Computed values

At the r2SCAN+SOC level, Sr3Rh8B6 in Fmmm (remark: The undoped crystal's own electrons and holes change the coefficient by 10 μV/K or more up to 10²¹ per cm³ at 300 K, up to 10²¹ at 600 K and up to 10²¹ at 900 K, and the second set's often at heavier doping and lower temperature too. Those values, of which some even have their sign reversed, hang on the overlap, and on giving electrons and holes the same relaxation time. r2SCAN can close a real gap. HSE06 gives these bands no gap) shows an undoped thermopower at room temperature with ∇T along c of 5 μV/K, an undoped thermopower at 600 K with ∇T along c of 12 μV/K and an undoped thermopower at 900 K with ∇T along c of 17 μV/K. According to r2SCAN+SOC, BaSn2S3 in P21/m has a thermopower S (undoped, best-conducting direction, 900 K) of -646 μV/K, a Seebeck coeff. (intrinsic, 2nd most conductive direction, 900 K) of 719 μV/K and a S (undoped, third-best conducting axis, 900 K) of 757 μV/K. According to HSE06+SOC, SnAg$_2$SrSe$_2$S$_2$ in C2 has a thermopower S (undoped, T = 600 K) of -109 μV/K and a thermopower S (undoped, T = 900 K) of -59 μV/K. According to r2SCAN+SOC, NaAuTe in P63/mmc (remark: The undoped crystal's own electrons and holes change the coefficient by 10 μV/K or more up to 10²⁰ per cm³ at 300 K, up to 10²⁰ at 600 K and up to 10²⁰ at 900 K, and the second set's often at heavier doping and lower temperature too. Those values, of which some even have their sign reversed, hang on the overlap, and on giving electrons and holes the same relaxation time. r2SCAN can close a real gap) has a thermopower S (undoped, T = 300 K) of -16 μV/K, a thermopower S (undoped, T = 600 K) of -41 μV/K and a thermopower S (undoped, T = 900 K) of -44 μV/K.